Calculated properties

r2SCAN predicts that intermetallic Mg₃Ag₄Zn₂ (C2/m, No. 12) has a real part of the dielectric constant at a wavelength of 633 nm of -3.4 and an Im(ε) at 633 nm of 6.8. r2SCAN+rVV10 predicts that La₄SnBi₂Te (lanthanum tin bismuth telluride) (I4̄m2, No. 119) has a real part of the dielectric constant at a wavelength of 633 nm of 8.0 and an Im(ε) at 633 nm of 10. r2SCAN gives intermetallic Sr₂MgAg₃ (Fmmm, No. 69) a real part of the dielectric constant at a wavelength of 633 nm of -12 and an Im(ε) at 633 nm of 11. r2SCAN gives intermetallic AuGaAl (P4/nmm, No. 129) a real part of the dielectric constant at a wavelength of 633 nm of -5.6 and an Im(ε) at 633 nm of 9.9. r2SCAN gives BaPd2Si (R-3m) a real part of the dielectric constant at a wavelength of 633 nm of -2.5 and an Im(ε) at 633 nm of 11. r2SCAN predicts that intermetallic MgAgInSn (Cm, No. 8) has a real part of the dielectric constant at a wavelength of 633 nm of -6.0 and an Im(ε) at 633 nm of 33. r2SCAN predicts that intermetallic CaAu₄Cd₂ (I4/mmm, No. 139) has a real part of the dielectric constant at a wavelength of 633 nm of -15 and an Im(ε) at 633 nm of 24. r2SCAN gives Li5Au2Tl (I4/mmm) a real part of the dielectric constant at a wavelength of 633 nm of -23 and an Im(ε) at 633 nm of 12. r2SCAN gives MgHf2ZrRh4 (R-3m) a real part of the dielectric constant at a wavelength of 633 nm of 1.3 and an Im(ε) at 633 nm of 10. r2SCAN+U+rVV10 gives KCrBrCl2 (P4/mmm) a real part of the dielectric constant at a wavelength of 633 nm of 1.0 and an Im(ε) at 633 nm of 0.21. r2SCAN predicts that intermetallic Y₃Pd₄In₂ (C2/m, No. 12) has a real part of the dielectric constant at a wavelength of 633 nm of -4.6 and an Im(ε) at 633 nm of 11. r2SCAN predicts that La₂Ir₄AgGe₃ (lanthanum iridium silver germanide) (P4̄m2, No. 115) has a real part of the dielectric constant at a wavelength of 633 nm of 0.45 and an Im(ε) at 633 nm of 21. r2SCAN gives intermetallic SrIrGa₆ (P4/mmm, No. 123) a real part of the dielectric constant at a wavelength of 633 nm of -8.4 and an Im(ε) at 633 nm of 18. r2SCAN gives Ti₂CoB₂ (titanium cobalt boride) (Cmmm, No. 65) a real part of the dielectric constant at a wavelength of 633 nm of 9.5 and an Im(ε) at 633 nm of 18. r2SCAN gives intermetallic LaPt₂Au₁₀ (Fmmm, No. 69) a real part of the dielectric constant at a wavelength of 633 nm of -4.3 and an Im(ε) at 633 nm of 19. r2SCAN gives intermetallic La₇Ag (Fm3̄m, No. 225) a real part of the dielectric constant at a wavelength of 633 nm of -17 and an Im(ε) at 633 nm of 20. r2SCAN predicts that SrRh₃Si₂ (strontium rhodium silicide) (Imma, No. 74) has a real part of the dielectric constant at a wavelength of 633 nm of -0.38 and an Im(ε) at 633 nm of 16. r2SCAN predicts that intermetallic Ca₈Pd₃Ag₂ (Cmmm, No. 65) has a real part of the dielectric constant at a wavelength of 633 nm of -10 and an Im(ε) at 633 nm of 9.0. r2SCAN gives intermetallic Mg₂Au₂Al (P4/mbm, No. 127) a real part of the dielectric constant at a wavelength of 633 nm of -23 and an Im(ε) at 633 nm of 11. r2SCAN predicts that UPd₂Si₂ (uranium palladium silicide) (I4/mmm, No. 139) has a real part of the dielectric constant at a wavelength of 633 nm of -2.9 and an Im(ε) at 633 nm of 16. r2SCAN+rVV10 predicts that In₄SnTe₅ (indium tin telluride) (I4/mmm, No. 139) has a real part of the dielectric constant at a wavelength of 633 nm of 13 and an Im(ε) at 633 nm of 13. r2SCAN predicts that SrPtSi (strontium platinum silicide) (P2₁3, No. 198) has a real part of the dielectric constant at a wavelength of 633 nm of 4.2 and an Im(ε) at 633 nm of 18. r2SCAN gives YAl2 (P63/mmc) a real part of the dielectric constant at a wavelength of 633 nm of 4.1 and an Im(ε) at 633 nm of 32. r2SCAN gives Zn3GaAl (C2/m) a real part of the dielectric constant at a wavelength of 633 nm of -39 and an Im(ε) at 633 nm of 34.